Crystal	Space group	System	Method	Remark	Result
Ti2CS	P63/mmc	conduction electrons	r²SCAN+SOC	The undoped crystal's own electrons and holes change the coefficient by 10 μV/K or more up to 10²¹ per cm³ at 300 K, up to 10²¹ at 600 K and up to 10²¹ at 900 K, and the second set's often at heavier doping and lower temperature too. Those values hang on the overlap, and on giving electrons and holes the same relaxation time. r2SCAN can close a real gap	Seebeck coefficient at 600 K (doping 1e+18 per cm³) -29 μV/K; Seebeck coefficient at 600 K (doping 1e+19 per cm³) -29 μV/K; Seebeck coefficient at 600 K (doping 1e+20 per cm³) -30 μV/K; Seebeck coefficient at 600 K (doping 1e+21 per cm³) -37 μV/K
multilayer Ti3C2 MXene	-	-	r2SCAN	-	wavelength (dip in reflectance) 420 nm; reflectance (dip in reflectance) 41 %
intermetallic Y6AgGa5	Cmmm	-	r2SCAN	-	bulk modulus 71 GPa
intermetallic LaPd2Al2	P4/nmm	-	r2SCAN	-	plasma frequency 4.31 eV; rms Fermi velocity 4.39 ×10⁵ m/s; resistivity times mean free path 12.8 ×10⁻¹⁶ Ω m²; lowest plasma frequency 2.71 eV; highest plasma frequency 4.91 eV; resistivity times mean free path along best axis 9.74 ×10⁻¹⁶ Ω m²
Ga2TeS2	Cc	-	r²SCAN+rVV10	-	field gradient Vzz (Te) -22.5 ×10²¹ V/m²; field gradient's asymmetry (Te) 0.56
C22H24N2O6	P-1	-	r²SCAN+rVV10	-	electron effective mass 5.70 electron masses
C5H9NS2	P-1	-	r²SCAN+rVV10	-	bulk over shear modulus 2.11; longitudinal sound speed 3.58 km/s; transverse sound speed 1.93 km/s; mean sound speed 2.15 km/s; Debye temperature 296 K; minimum lattice thermal conductivity 0.88 W/(m K)
C9H16O5	P21	-	r²SCAN+rVV10	-	hole mass (along b) 6.8 m_e
DyLuNi3P3O	P4/nmm	-	Meep, on r²SCAN	-	wire-grid extinction ratio at 193 nm 37.6 dB; wire-grid transmittance at 193 nm 26 %
Hf2Pt3Mn3	Pmmm	-	r2SCAN	-	density 14.60 g/cm³; mean distance to the nearest neighbour 2.797 Å; lattice constant a 3.997 Å; lattice constant b 4.013 Å; lattice constant c 7.849 Å; mean distance from the Mn site to its 12 nearest neighbours 2.814 Å
MnC4H4O4·4H2O	P-1	-	r²SCAN+U+rVV10 and HSE06	-	static dielectric constant 4.8
CsHo3Te5 (cesium holmium telluride)	Pnma	-	HSE06	4f levels left out	computed band gap 1.36 eV
Cs2PaTe3O12	R-3m	-	r2SCAN	-	interband ε2 (3 eV) 1.4; interband ε2 (5 eV) 2.0
intermetallic V6NiIr5	P2/m	-	r2SCAN	-	volume 13.4 Å³ per atom
BaZn3(BO3)2F2	P-3	at 300 K	r2SCAN	-	lattice thermal conductivity within one 100 nm grain (a) 2.0 W/(m K); lattice thermal conductivity within one 100 nm grain (b) 2.0 W/(m K); lattice thermal conductivity within one 100 nm grain (c) 1.3 W/(m K)
In2Te (indium telluride)	P4/nmm	(001) face	r²SCAN+rVV10	-	work function 3.94 eV
Zn3SSe2	P3m1	-	MACE-MPA-0 (machine-learned potential)	-	lowest optical phonon at the zone centre (negative if imaginary) 33.58 cm⁻¹
Y3Rh7P2	Cmmm	-	r2SCAN	-	permittivity at 633 nm (ε1) -1.3; permittivity at 633 nm (ε2) 27
CsRbThBaS4	P2/m	at the lattice parameters of CsRbThPbS4	PBEsol	-	lowest optical phonon at the zone centre (negative if imaginary) 47.40 cm⁻¹
intermetallic Pd3Au12Zn	P4/mmm	-	r2SCAN	-	volume 16.8 Å³ per atom
Na2AmF6 (sodium americium fluoride)	P-1	-	HSE06	-	computed least direct gap 3.23 eV
Cu2InGaTe2Se2	C2	-	r²SCAN+rVV10	-	vibrational free energy (50 K) 24 meV/atom; vibrational free energy (100 K) 18 meV/atom; vibrational free energy (200 K) -7 meV/atom; vibrational free energy (298 K) -43 meV/atom; vibrational free energy (600 K) -197 meV/atom; vibrational free energy (1000 K) -461 meV/atom
antifluorite dimagnesium silicide	-	neutral magnesium-on-silicon antisite defect (Mg_Si), 48-atom simulation cell	WC	doubtful	net spin moment of the cell 0.000 μB
FrAmPo2	R-3m	-	r²SCAN+rVV10	-	magnetic moment 0.00 μB per atom